Computed values

crystal & symmetry & functional & result \\
\hline
Lu4AgC2I & P-6m2, No. 187 & r2SCAN+rVV10 & volume of the unit cell (8 atoms) 159.2 Å³ \\
Ca2SnPtO6 & C2/m, No. 12 & PET-OMAD-S (machine-learned potential) & cell volume (Z = 2) 234.7 Å³ \\
Y3InO6 & Pc, No. 7 & r2SCAN+D3(BJ) & unit-cell volume 270.0 Å³; number of atoms in the cell 20; volume per atom 13.50 Å³ \\
α-BiI & - & r2SCAN+D3(BJ) & unit cell volume 1302 Å³; number of formula units Z 16 \\